DFT results

BiCuSe3 (C2/m) by r2SCAN+rVV10 → resistivity–mean free path product along the worst axis 183 ×10⁻¹⁶ Ω m²
orthorhombic HfP$_2$ (Pnma, #62) by r2SCAN → bulk modulus B 137 GPa
hexagonal Rh$_2$Al$_5$ (P6$_3$/mmc, #194) by r2SCAN → vibrational Helmholtz free energy at 50 K 44 meV atom⁻¹, vibrational Helmholtz free energy at 100 K 43 meV atom⁻¹, vibrational Helmholtz free energy at 200 K 31 meV atom⁻¹, vibrational Helmholtz free energy at 298 K 9 meV atom⁻¹, vibrational Helmholtz free energy at 600 K -97 meV atom⁻¹, vibrational Helmholtz free energy at 1000 K -297 meV atom⁻¹
triclinic InCrSn$_2$Cl$_8$ (P$\bar{1}$, #2) by r2SCAN+U+rVV10 → mean atoms-in-molecules (AIM) charge on In 0.84 e, mean atoms-in-molecules (AIM) charge on Cr 1.65 e, mean atoms-in-molecules (AIM) charge on Sn 1.35 e, mean atoms-in-molecules (AIM) charge on Cl -0.65 e
monoclinic FePtSb$_4$ (P2/m, #10) by r2SCAN → N(E$_F$) 0.23 per eV per atom
orthorhombic ordered Rb$_{0.4}$Li$_{0.6}$Cl (Immm, #71) by r2SCAN + spin-orbit coupling → bandgap (r2SCAN, SOC included) 5.31 eV
α-Si$_3$N$_4$ by r2SCAN → single-crystal elastic constant C11 435 GPa, single-crystal elastic constant C12 148 GPa, single-crystal elastic constant C13 129 GPa, single-crystal elastic constant C33 476 GPa, single-crystal elastic constant C44 137 GPa, single-crystal elastic constant C15 -14.7 GPa
tetragonal ThGaSi (I4$_1$md, #109), compare: mixture by PBEsol → PBEsol equilibrium volume 20.81 Å^3/atom, PBEsol formation energy -0.638 eV/atom
monoclinic Bi$_2$CuPdO$_6$ (P2$_1$/c, #14) by r2SCAN+U → V/N 12.7 Å^3/atom
hexagonal V$_3$Se$_4$S$_2$ (P$\bar{6}$m2, #187) by r2SCAN + spin-orbit coupling → magnetic anisotropy constant K -0.83 MJ/m³, magnetocrystalline anisotropy (MCA) -0.31 meV per magnetic atom
monoclinic Ta$_2$NbVC$_3$ (Cm, #8) by PBEsol → V/N 11.7 Å^3/atom
orthorhombic CuIrSiS$_4$ (Imma, #74) by r2SCAN → energy above the hull (EAH) 0.0 meV atom⁻¹, cohesive energy per atom 4.58 eV/atom, ρ$_{calc}$ 5.88 g/cm3, formation energy E$_f$ calculated with spin–orbit coupling (SOC) -0.649 eV/atom